Computed values

r2SCAN with HSE06 band edges run on aktashite (Cu₆Hg₃As₄S₁₂), Co_{As} defect, site 9b at 0.17 0.12 0.99 finished: no-phonon line energy for electron trapping by the defect in charge state 0 = 0.71 eV, E_rel (e⁻ capture at q = 0) = 0.13 eV, PL peak position for radiative electron capture by the 0 charge state = 0.58 eV, spectral width of the emission at room temperature (e⁻ capture, initial q = 0) = 0.20 eV
r2SCAN with HSE06 band edges run on MgSnP2 [I-42d], Co on Sn's site finished: E_ZPL (hole capture, initial charge -2) = 1.26 eV, relaxation energy for hole capture in charge state -2 = 0.13 eV, Eem (radiative h⁺ capture, initial charge -2) = 1.13 eV, PL FWHM (300 K, hole capture, initial charge -2) = 0.19 eV
r2SCAN with HSE06 band edges run on barium zinc diphosphate [P1̄, #2], Vac_{O} defect, site 2i at 0.07 0.89 0.3 finished: E_ZPL (hole capture, initial charge -1) = 6.18 eV, relaxation energy for hole capture in charge state -1 = 1.50 eV, mean phonon energy of the q → q + 1 hole-capture transition with q = -1 = 58 meV, lower limit on the Huang–Rhys factor for hole capture by a center of charge -1 = 25.8, classical barrier for nonradiative hole capture in charge state -1 = 3.64 eV, Eem (radiative h⁺ capture, initial charge -1) = 4.68 eV
HSE06 run on periclase (magnesia), Co_{Mg} defect finished: E_ZPL (hole capture, initial charge -1) = 5.14 eV, relaxation energy for hole capture in charge state -1 = 1.18 eV, mean phonon energy of the q → q + 1 hole-capture transition with q = -1 = 77 meV, lower limit on the Huang–Rhys factor for hole capture by a center of charge -1 = 15.3, classical barrier for nonradiative hole capture in charge state -1 = 3.32 eV, Eem (radiative h⁺ capture, initial charge -1) = 3.96 eV
r2SCAN with HSE06 band edges run on Ag₂HgSiS₄ [I4̄2m, #121], S_{Si} defect finished: no-phonon line energy for electron trapping by the defect in charge state +1 = 0.92 eV, E_rel (e⁻ capture at q = +1) = 0.28 eV, mean phonon energy Eph for capture of an electron by the +1 charge state = 25 meV, classical NMP barrier (e⁻ capture, initial charge state +1) = 0.36 eV, PL peak position for radiative electron capture by the +1 charge state = 0.64 eV, spectral width of the emission at room temperature (e⁻ capture, initial q = +1) = 0.30 eV
r2SCAN with HSE06 band edges run on silver(I) orthoborate [R3̄c, #167], Vac_{O} defect (remark: further charges may be stable) finished: no-phonon line energy for electron trapping by the defect in charge state +2 = 1.13 eV, E_rel (e⁻ capture at q = +2) = 0.40 eV, mean phonon energy Eph for capture of an electron by the +2 charge state = 31 meV, lower bound on the Huang–Rhys factor S for electron capture in charge state +2 = 13.1, classical NMP barrier (e⁻ capture, initial charge state +2) = 0.33 eV, PL peak position for radiative electron capture by the +2 charge state = 0.73 eV
r2SCAN+rVV10 with HSE06 band edges run on Ge₂SiS₄ [P2₁/c, #14], F_{S} defect, site 4e at 0.25 0.54 0.41 (remark: further charges may be stable) finished: E_ZPL (hole capture, initial charge -1) = 2.00 eV, relaxation energy for hole capture in charge state -1 = 0.80 eV, Eem (radiative h⁺ capture, initial charge -1) = 1.19 eV, PL FWHM (300 K, hole capture, initial charge -1) = 0.49 eV
r2SCAN+rVV10 with HSE06 band edges run on C₆H₄N₄O₃Zn [P2₁/c, #14], Vac_{N} defect, site 4e at 0.36 0.02 0.89 (remark: further charges may be stable) finished: E_ZPL (hole capture, initial charge 0) = 3.18 eV, relaxation energy for hole capture in charge state 0 = 1.36 eV, mean phonon energy of the q → q + 1 hole-capture transition with q = 0 = 109 meV, classical barrier for nonradiative hole capture in charge state 0 = 0.61 eV, Eem (radiative h⁺ capture, initial charge 0) = 1.82 eV, PL FWHM (300 K, hole capture, initial charge 0) = 0.92 eV
r2SCAN+rVV10 with HSE06 band edges run on PtO₂N₂ [R3̄m, #166], C_{O} defect (remark: further charges may be stable) finished: E_ZPL (hole capture, initial charge -1) = 2.34 eV, relaxation energy for hole capture in charge state -1 = 0.49 eV, mean phonon energy of the q → q + 1 hole-capture transition with q = -1 = 62 meV, lower limit on the Huang–Rhys factor for hole capture by a center of charge -1 = 7.9, classical barrier for nonradiative hole capture in charge state -1 = 1.75 eV, Eem (radiative h⁺ capture, initial charge -1) = 1.85 eV
r2SCAN+rVV10 with HSE06 band edges run on smirnite (Bi₂O₂(TeO₃)), Oᵢ defect (remark: further charges may be stable) finished: E_ZPL (hole capture, initial charge -2) = 1.72 eV, relaxation energy for hole capture in charge state -2 = 0.90 eV, mean phonon energy of the q → q + 1 hole-capture transition with q = -2 = 28 meV, classical barrier for nonradiative hole capture in charge state -2 = 0.19 eV, Eem (radiative h⁺ capture, initial charge -2) = 0.82 eV, PL FWHM (300 K, hole capture, initial charge -2) = 0.53 eV
r2SCAN with HSE06 band edges run on lanthanum orthotantalate [Cmc2₁, #36], Ta_{La} defect (remark: The perfect crystal gains by a distortion that a defect or a carrier set off in another calculation, so it is probably unstable at 0 K, and these numbers are for the undistorted form) finished: E_ZPL (hole capture, initial charge +1) = 4.34 eV, relaxation energy for hole capture in charge state +1 = 0.87 eV, mean phonon energy of the q → q + 1 hole-capture transition with q = +1 = 74 meV, lower limit on the Huang–Rhys factor for hole capture by a center of charge +1 = 11.7, classical barrier for nonradiative hole capture in charge state +1 = 3.46 eV, Eem (radiative h⁺ capture, initial charge +1) = 3.47 eV
r2SCAN with HSE06 band edges run on yttrium thiophosphate [I4₁/acd, #142], Hᵢ defect finished: E_ZPL (hole capture, initial charge -1) = 1.97 eV, relaxation energy for hole capture in charge state -1 = 1.17 eV, Eem (radiative h⁺ capture, initial charge -1) = 0.80 eV, PL FWHM (300 K, hole capture, initial charge -1) = 0.61 eV